DFT results

crystal & symmetry & system & theory & remark & result \\
\hline
trigonal W2MoS6 & P3m1, #156 & - & r²SCAN+rVV10 and r²SCAN & - & strongest Raman line 356 cm-1; strongest Raman line percent of area 36; strongest Raman line efficiency 1100 ×10⁻⁹ per cm per sr; total Raman efficiency 3000 ×10⁻⁹ per cm per sr; mean electronic permittivity 10.49 \\
BePd2S3 & C2/m & - & r²SCAN & - & lattice thermal conductivity along a at 300 K by the Boltzmann equation in r2SCAN 15.65 W/(m K); lattice thermal conductivity along b at 300 K by the Boltzmann equation in r2SCAN 33.98 W/(m K); lattice thermal conductivity along c at 300 K by the Boltzmann equation in r2SCAN 15.72 W/(m K); free path beyond which half of the heat is carried at 300 K by the Boltzmann equation in r2SCAN 144.7 nm; mean lattice thermal conductivity with one isotope of each element at 300 K by the Boltzmann equation in r2SCAN 23.51 W/(m K); share of the heat-carrying phonons' scattering that is by four-phonon collisions at 300 K by the Boltzmann equation in r2SCAN 7.9 % \\
triclinic C8H8ClNO6 & P-1, #2 & pressurized to 4 GPa & HSEsol & - & calculated band gap 3.23 eV \\
cubic HfO2(110) with a cubic CdS(110) overlayer & - & - & r²SCAN+rVV10 & - & work of separation 0.79 J/m²; shortest distance across 2.23 Å; interface dipole 1.26 eV \\
monoclinic Cu2Ga2Se3S & C2, #5 & Se-on-S antisite defect (SeS), growth conditions giving the lowest defect formation energy & r²SCAN with HSE06 band edges & - & formation energy with Fermi level in mid gap -0.03 eV \\
monoclinic Zr3Ni2Si3Ge & Cm, #8 & - & PBEsol+DMFT & - & calculated band gap 0.00 eV \\
orthorhombic La2AgInS5 & Cmc21, #36 & - & r²SCAN & - & largest Pockels coefficient 1.64 pm/V; largest n3r 34.4 pm/V; largest n3r over the permittivity along the field 1.63 pm/V \\
monoclinic Na8Cu5O10 & Cm, #8 & - & r²SCAN shifted to the HSE06 gap & - & calculated onset above band gap 0.07 eV; onset of direct absorption at 10 per μm 1.89 eV; efficiency of an ideal solar cell 0.5 μm thick by direct absorption 23.4 % \\
triclinic Ti3O5(SO3) & P1, #1 & - & r²SCAN+U & - & electron density of states mass 3.3 m_e; effective density of conduction states at 300 K 1.5e+20 per cm³; distance to the next conduction band 0.19 eV; hole mass 8.9 m_e; hole density of states mass 11 m_e; effective density of valence states at 300 K 9.5e+20 per cm³ \\
tetragonal Bi2RuScO6 & P4/mmm, #123 & - & r²SCAN & - & energy of formation -1.59 eV/atom \\
cyanospinel potassium cadmium cyanide & - & - & revPBE+D3 & - & bulk modulus 13 GPa \\
Mg2LaInSi & I4mm & (100) surface, 4.4 Å film & PET-OMAD-S (machine-learned potential) & - & surface energy 0.85 J/m2 \\
NdMnPO & P4/nmm & - & r²SCAN & - & bulk over shear modulus 1.77; longitudinal sound speed 4.93 km/s; transverse sound speed 2.80 km/s; mean sound speed 3.11 km/s; Debye temperature 357 K; minimum lattice thermal conductivity 0.87 W/(m K) \\
monoclinic lithium ytterbium polyphosphate (LiYbP4O12) & C2/c, #15 & - & r²SCAN & - & distance to the valence top of the other spin 0.20 eV \\
monoclinic Cr3Si5B & C2, #5 & - & r²SCAN & the magnetic order is undecided & net moment 0.11 μB/atom \\
Sr3AlSn3 & C2/m & - & r²SCAN & - & states at the Fermi level per eV per atom of its element (Sr 4d) 0.28; states at the Fermi level per eV per atom of its element (Al 3p) 0.14; states at the Fermi level per eV per atom of its element (Sn 5s) 0.023; states at the Fermi level per eV per atom of its element (Sn 5p) 0.17 \\
orthorhombic vanadyl arsenate (VO(AsO4)) & Pna21, #33 & - & HSE & - & calculated band gap 3.31 eV \\
Ta3Nb2Fe2 & I4/mmm & - & r²SCAN + spin-orbit coupling & - & magnetic anisotropy constant 5.21 MJ/m³; magnetic anisotropy energy 1.8 meV per magnetic atom \\
Hf2Co3Si & P63/mmc & - & r²SCAN & - & mean Bader basin volume (Hf) 13.0 Å³; mean Bader basin volume (Co) 13.5 Å³; mean Bader basin volume (Si) 13.8 Å³ \\
beta-Ca3Al2N4 & - & - & r²SCAN & - & electron mass (along c) 0.74 m_e; electron mass (along a) 1.6 m_e; electron mass (along b) 2.3 m_e \\
monoclinic CaMg11Al & C2/m, #12 & - & revTPSS & - & net moment 0.00 μB/atom \\
cubic SiC2N4(111) with a fcc Cu(111) overlayer & - & - & r²SCAN+rVV10 & - & shortest distance across 2.00 Å \\
rhombohedral potassium metatantalate (KTaO3) & R-3, #148 & (11-20) surface plane, film 10.9 angstroms in thickness & GGA-PBEsol & - & surface ionization energy 6.54 eV \\
NbV5Mo6 & Immm & - & r²SCAN & - & electrons per atom (filled shells, Nb 4d) 4.3; band centre from the Fermi level (filled shells, Nb 4d) -2.31 eV; electrons per atom (filled shells, V 3d) 3.9; band centre from the Fermi level (filled shells, V 3d) -1.59 eV; electrons per atom (filled shells, Mo 4d) 5.3; band centre from the Fermi level (filled shells, Mo 4d) -2.13 eV \\
orthorhombic CuHg2BS4 & Pmn21, #31 & - & the study of doping limits (r²SCAN, against HSE06's band edges) & - & p-type doping limit above the valence-band top 0.34 eV; n-type doping limit below the conduction-band bottom 0.629 eV \\
a-W0.79Ta0.21 & - & - & r²SCAN & a learned potential made the glass; some cells are partly ordered & Kubo-Greenwood resistivity at 300 K 140 μΩ cm \\
monoclinic Rb2PbZrSe4 & P2/m, #10 & - & HSE & - & calculated band gap 0.98 eV \\
non-crystalline Al0.7P0.3Ox & - & - & r²SCAN+rVV10 & a learned potential made the glass & harmonic heat capacity (500 K) 0.984 J/(g K); harmonic heat capacity (600 K) 1.04 J/(g K) \\
tetragonal cobalt(II) antimonate (CoSb2O6) & P42/mnm, #136 & temperature: 600 K & r²SCAN+U & - & lattice thermal conductivity (a) 11 W/(m K); lattice thermal conductivity (b) 11 W/(m K); lattice thermal conductivity (c) 14 W/(m K) \\
monoclinic Sc4Hf3Zr & C2/m, #12 & - & r²SCAN & - & electrons outside the atoms per formula unit 0.15 \\
Sc5Ge4 & Pnma & - & GGA-PBEsol & - & phonon energy below which half of the resistivity at 77 K lies 12 meV \\
tetragonal Ba4AlAs4 & P42/nmc, #137 & - & r²SCAN+rVV10 & - & states at the Fermi level 0.90 per eV per atom \\